Computed values

La6PtO12 [R-3] / r2SCAN / E_VBM − E_VBM(opposite spin) 0.17 eV / fully spin-polarised energy range at the bottom of the conduction band 2.62 eV